Q: What does r2SCAN with the coupling to phonons give for hexagonal NbBe2C2 (space group P63/mmc, #194) (spin-orbit: if heavy)?
A: The Sommerfeld coefficient γ in r2SCAN, with any correction for spin-orbit coupling is 10.26 mJ/(mol K²).